We ran HSE06 on Se replacing As (SeAs) in Al2K3As3 (P21/m) (site 2e at 0.67 0.25 0.26) and found that its (−/+) transition level above the valence band is 1.69 eV and its (−/+) transition level below the conduction band is 0.40 eV.

When CdBiSr2O6 (P21/c) is calculated with r2SCAN, the computed electronic band gap is 0.00 eV.

When Bi3RhTe (P21/m) is calculated with r²SCAN+rVV10, the formation enthalpy is -0.16 eV/atom.

We ran r²SCAN with HSE06 band edges on a N vacancy (VN) in wurtzite-derived Mg2PN3 (site 8b at 0.14 0.2 0.55) (remark: further charges may be stable) and found that its ZPL energy for hole capture by the 0 charge state is 3.29 eV, its Franck–Condon shift for hole capture at charge 0 is 0.92 eV, its average phonon energy ⟨ħω⟩ for hole trapping at a defect of charge 0 is 64 meV, its lower bound on the HR factor for hole capture at charge 0 is 14.4, its classical barrier height E_b for nonradiative h⁺ capture at q = 0 is 1.53 eV and its emission peak energy for radiative hole capture in charge state 0 is 2.37 eV.

We ran r2SCAN on Ga3PtY3Si2 (P-62m) and found that its computed band-gap energy (incl. SOC) is 0.00 eV.

When Mn4MgS8 (R-3m) is calculated with r²SCAN + SOC, the net spin magnetization is 0.20 T.

When CaBr2·6H2O (P321) is calculated with r²SCAN+rVV10, the mean atoms-in-molecules (AIM) basin volume for Ca is 11.8 Å^3, the mean atoms-in-molecules (AIM) basin volume for O is 17.0 Å^3, the mean atoms-in-molecules (AIM) basin volume for H is 2.2 Å^3 and the mean atoms-in-molecules (AIM) basin volume for Br is 38.2 Å^3.

We ran r²SCAN + SOC on PH5I2 (Cm) and found that its energy separation of the spin-split valence bands is 88 meV, its conduction band spin-splitting energy is 0.00 meV and its CB spin-splitting coefficient α is 0.13 eV Å.